First-principles data

HSE06+D3 run on Sn3Sb2O8F2 (P21/c) finished: magnetic moment per formula unit = 0.00 μB